First-principles data

[r2SCAN+rVV10 with HSE06 band edges] tetragonal Mo2N(001) contact on antiferroelectric PbZrO3(001) (remark: this method failed a lab check: a barrier's change between two metals on one substrate): electron barrier = 0.46 eV, hole barrier = 3.07 eV
[r2SCAN] BaRu2O4 (space group Pmmn) (remark: the magnetic order is undecided): magnetic moment = 0.00 μB per atom
[r2SCAN+rVV10] TeSeO (space group #11): gap slope with pressure = -92.7 meV/GPa, calculated gap slope with log volume = 2.04 eV, calculated least direct gap slope with log volume = 2.25 eV, hydrostatic bulk modulus = 22.0 GPa
[PBEsol] HgSe (space group C2/c): formation energy = -0.18 eV per atom; vs measured: HgSe (F-43m): formation enthalpy -10.4 kcal/mol (298 K)
[r2SCAN with HSE06 band edges] GaAlO3 (space group #155), chromium substituting for gallium (remark: further charges may be stable): unpaired electrons (charge +2) = 1, unpaired electrons (charge +1) = 2, unpaired electrons (charge 0) = 3, unpaired electrons (charge -1) = 4
[HSE06] FeRhO3 (space group R-3c), random alloy: calculated band gap = 2.24 eV
[HSE06 with spin–orbit coupling] Ba2YScS5 (space group #36), electron carriers: Seebeck coefficient at 300 K (doping 1e+18 per cm³) = -420 μV/K, Seebeck coefficient at 300 K (doping 1e+19 per cm³) = -228 μV/K, Seebeck coefficient at 300 K (doping 1e+20 per cm³) = -78 μV/K
[r2SCAN] NaCdInI2Br2 (space group #62): formation energy = -1.01 eV per atom
[r2SCAN+rVV10] Sc3HfSb4 (space group #65): interband ε2 (3 eV) = 14, interband ε2 (5 eV) = 8.0
[r2SCAN] NaAg3Hg2Ge2S8 (space group P-4): density = 5.05 g/cm³, energy above competing phases = 8 meV/atom, cohesive energy = 3.04 eV/atom
[r2SCAN] BaY2O4 (space group Fd-3m): shear modulus = 33.9 GPa, Young's modulus = 92.3 GPa, Poisson ratio = 0.36, density = 5.10 g/cm³, hydrostatic bulk modulus = 112 GPa, universal anisotropy index = 1.0; vs measured: BaY2O4 (orthorhombic, Pnma): Young's modulus 108 GPa
[HSE06] Ni3OF5 (space group #1): sizes of the largest moments within atomic spheres (Ni) = 1.84 μB, sizes of the largest moments within atomic spheres (O) = 0.83 μB
[MACE-MPA-0 (machine-learned potential)] Cd3HgSb4As3P (space group R3m): formation energy = 0.10 eV per atom
[r2SCAN] RaNbO3 (space group #221): mean interband ε2 from 800 to 2500 nm = 0.24
[PBE0] bixbyite indium oxide (space group #206), missing indium atom next to zinc substituting for indium (remark: Zn_In–v_In(-4) may not be converged): transition level above valence band (-1/-4) = 2.95 eV
[r2SCAN+rVV10] Pb6S5 (space group #12): shear modulus = 19.3 GPa, Young's modulus = 51.1 GPa, Poisson ratio = 0.32, density = 7.78 g/cm³, hydrostatic bulk modulus = 47.9 GPa, universal anisotropy index = 6.8